Simulation summary

We ran r2SCAN meta-GGA on SrLu2O4 [Fd-3m] (600 K) and found that its cubic anharmonic force as a percentage of the harmonic force at classical thermal displacements is 22, its percent 4-phonon contribution to τ⁻¹ of heat-carrying phonons is 7 and its 100 × κ_C/(κ_P + κ_C) is 9.
We ran r²SCAN+U on Y5Mo2O12 [Pmn21] (300 K) and found that its cubic anharmonic force as a percentage of the harmonic force at classical thermal displacements is 16, its percent 4-phonon contribution to τ⁻¹ of heat-carrying phonons is 7 and its 100 × κ_C/(κ_P + κ_C) is 15.
When CdGa4Sb4Se [R3m] (at 600 K) is calculated with r²SCAN+rVV10, the cubic anharmonic force as a percentage of the harmonic force at classical thermal displacements is 26, the percent 4-phonon contribution to τ⁻¹ of heat-carrying phonons is 30 and the 100 × κ_C/(κ_P + κ_C) is 3.
We ran r2SCAN meta-GGA on La4Si2O7S3 [I41/amd] (300 K) and found that its cubic anharmonic force as a percentage of the harmonic force at classical thermal displacements is 14, its percent 4-phonon contribution to τ⁻¹ of heat-carrying phonons is 23 and its 100 × κ_C/(κ_P + κ_C) is 25.
When BaCaSn [P4/nmm] (at 300 K) is calculated with r2SCAN meta-GGA, the cubic anharmonic force as a percentage of the harmonic force at classical thermal displacements is 18, the percent 4-phonon contribution to τ⁻¹ of heat-carrying phonons is 12 and the 100 × κ_C/(κ_P + κ_C) is 3.
We ran r2SCAN meta-GGA on Bi2PdO4 [P4/ncc] (300 K) and found that its cubic anharmonic force as a percentage of the harmonic force at classical thermal displacements is 17, its percent 4-phonon contribution to τ⁻¹ of heat-carrying phonons is 6 and its 100 × κ_C/(κ_P + κ_C) is 5.
We ran r2SCAN meta-GGA on Na3La9O3(BO3)8 [P-62m] (at 600 K) and found that its cubic anharmonic force as a percentage of the harmonic force at classical thermal displacements is 19, its percent 4-phonon contribution to τ⁻¹ of heat-carrying phonons is 11 and its 100 × κ_C/(κ_P + κ_C) is 46.
We ran r2SCAN meta-GGA on Ge3Sb4O12 [I-43d] (at 600 K) and found that its cubic anharmonic force as a percentage of the harmonic force at classical thermal displacements is 22 and its percent 4-phonon contribution to τ⁻¹ of heat-carrying phonons is 13.
We ran r2SCAN meta-GGA on LiSrC3O3N3 [C2/c] (600 K) and found that its cubic anharmonic force as a percentage of the harmonic force at classical thermal displacements is 16, its percent 4-phonon contribution to τ⁻¹ of heat-carrying phonons is 21 and its 100 × κ_C/(κ_P + κ_C) is 41.
When AgInGeTe4 [I-4] (300 K) is calculated with r²SCAN+rVV10, the cubic anharmonic force as a percentage of the harmonic force at classical thermal displacements is 20, the percent 4-phonon contribution to τ⁻¹ of heat-carrying phonons is 12 and the 100 × κ_C/(κ_P + κ_C) is 2.
We ran r2SCAN meta-GGA on B6P [R-3m] (300 K) and found that its cubic anharmonic force as a percentage of the harmonic force at classical thermal displacements is 12, its percent 4-phonon contribution to τ⁻¹ of heat-carrying phonons is 1 and its 100 × κ_C/(κ_P + κ_C) is 0.00.
When Rb4La3CeSe8 [R-3m] (600 K) is calculated with r²SCAN+rVV10, the cubic anharmonic force as a percentage of the harmonic force at classical thermal displacements is 29 and the percent 4-phonon contribution to τ⁻¹ of heat-carrying phonons is 16.
We ran r²SCAN+rVV10 on stannite Cu2ZnSiTe4 [I-42m] (at 600 K) and found that its cubic anharmonic force as a percentage of the harmonic force at classical thermal displacements is 29, its percent 4-phonon contribution to τ⁻¹ of heat-carrying phonons is 27 and its 100 × κ_C/(κ_P + κ_C) is 3.
When SrAl2As2 [R-3m] (300 K) is calculated with r²SCAN+rVV10, the cubic anharmonic force as a percentage of the harmonic force at classical thermal displacements is 18, the percent 4-phonon contribution to τ⁻¹ of heat-carrying phonons is 8 and the 100 × κ_C/(κ_P + κ_C) is 1.
When Ag2BeSnTe4 [I-42m] (300 K) is calculated with r²SCAN+rVV10, the cubic anharmonic force as a percentage of the harmonic force at classical thermal displacements is 23, the percent 4-phonon contribution to τ⁻¹ of heat-carrying phonons is 25 and the 100 × κ_C/(κ_P + κ_C) is 4.
When CuZn2GaTe4 [I-42m] (600 K) is calculated with r²SCAN+rVV10, the cubic anharmonic force as a percentage of the harmonic force at classical thermal displacements is 29, the percent 4-phonon contribution to τ⁻¹ of heat-carrying phonons is 27 and the 100 × κ_C/(κ_P + κ_C) is 3.
When AgZnPS4 [I-4] (at 600 K) is calculated with r2SCAN meta-GGA, the cubic anharmonic force as a percentage of the harmonic force at classical thermal displacements is 26, the percent 4-phonon contribution to τ⁻¹ of heat-carrying phonons is 34 and the 100 × κ_C/(κ_P + κ_C) is 19.
When AgAlSiS4 [I-4] (at 300 K) is calculated with r2SCAN meta-GGA, the cubic anharmonic force as a percentage of the harmonic force at classical thermal displacements is 17, the percent 4-phonon contribution to τ⁻¹ of heat-carrying phonons is 16 and the 100 × κ_C/(κ_P + κ_C) is 5.
We ran r2SCAN meta-GGA on CuSbO3F [P-1] (600 K) and found that its cubic anharmonic force as a percentage of the harmonic force at classical thermal displacements is 22, its percent 4-phonon contribution to τ⁻¹ of heat-carrying phonons is 15 and its 100 × κ_C/(κ_P + κ_C) is 13.
When Sr2TcO4 [I4/mmm] (300 K) is calculated with r2SCAN meta-GGA, the cubic anharmonic force as a percentage of the harmonic force at classical thermal displacements is 15, the percent 4-phonon contribution to τ⁻¹ of heat-carrying phonons is 14 and the 100 × κ_C/(κ_P + κ_C) is 6.
When wurtzite-stannite Cu2ZnSiSe4 (300 K) is calculated with r2SCAN meta-GGA, the cubic anharmonic force as a percentage of the harmonic force at classical thermal displacements is 21, the percent 4-phonon contribution to τ⁻¹ of heat-carrying phonons is 13 and the 100 × κ_C/(κ_P + κ_C) is 3.
We ran r²SCAN+rVV10 on SiSe2 [P21/c] (300 K) and found that its cubic anharmonic force as a percentage of the harmonic force at classical thermal displacements is 16, its percent 4-phonon contribution to τ⁻¹ of heat-carrying phonons is 10 and its 100 × κ_C/(κ_P + κ_C) is 3.
We ran r²SCAN+rVV10 on InSbS3 [Pnma] (at 300 K) and found that its cubic anharmonic force as a percentage of the harmonic force at classical thermal displacements is 17, its percent 4-phonon contribution to τ⁻¹ of heat-carrying phonons is 10 and its 100 × κ_C/(κ_P + κ_C) is 17.
We ran r²SCAN+rVV10 on TaS3 [P21/m] (300 K) and found that its cubic anharmonic force as a percentage of the harmonic force at classical thermal displacements is 13, its percent 4-phonon contribution to τ⁻¹ of heat-carrying phonons is 12 and its 100 × κ_C/(κ_P + κ_C) is 3.
When SrHCl [P4/nmm] (at 600 K) is calculated with r2SCAN meta-GGA, the cubic anharmonic force as a percentage of the harmonic force at classical thermal displacements is 27, the percent 4-phonon contribution to τ⁻¹ of heat-carrying phonons is 22 and the 100 × κ_C/(κ_P + κ_C) is 11.
We ran r2SCAN meta-GGA on Sc3C4 [P4/mnc] (300 K) and found that its cubic anharmonic force as a percentage of the harmonic force at classical thermal displacements is 15, its percent 4-phonon contribution to τ⁻¹ of heat-carrying phonons is 5 and its 100 × κ_C/(κ_P + κ_C) is 8.
When CsNa2Be6(BO3)5 [C2] (at 300 K) is calculated with r2SCAN meta-GGA, the cubic anharmonic force as a percentage of the harmonic force at classical thermal displacements is 13.
We ran r2SCAN meta-GGA on AuP [Imma] (at 300 K) and found that its cubic anharmonic force as a percentage of the harmonic force at classical thermal displacements is 16, its percent 4-phonon contribution to τ⁻¹ of heat-carrying phonons is 25 and its 100 × κ_C/(κ_P + κ_C) is 0.00.
We ran r2SCAN meta-GGA on MgVO(AsO4) [P212121] (600 K) and found that its cubic anharmonic force as a percentage of the harmonic force at classical thermal displacements is 23, its percent 4-phonon contribution to τ⁻¹ of heat-carrying phonons is 29 and its 100 × κ_C/(κ_P + κ_C) is 65.
We ran r²SCAN+rVV10 on IrSe2F [R3m] (600 K) and found that its cubic anharmonic force as a percentage of the harmonic force at classical thermal displacements is 21, its percent 4-phonon contribution to τ⁻¹ of heat-carrying phonons is 34 and its 100 × κ_C/(κ_P + κ_C) is 3.
We ran r2SCAN meta-GGA on Ba2CuO3 [Immm] (300 K) and found that its cubic anharmonic force as a percentage of the harmonic force at classical thermal displacements is 19, its percent 4-phonon contribution to τ⁻¹ of heat-carrying phonons is 5 and its 100 × κ_C/(κ_P + κ_C) is 3.
When TiNb3O6 [R-3] (300 K) is calculated with r²SCAN+U, the cubic anharmonic force as a percentage of the harmonic force at classical thermal displacements is 13, the percent 4-phonon contribution to τ⁻¹ of heat-carrying phonons is 2 and the 100 × κ_C/(κ_P + κ_C) is 3.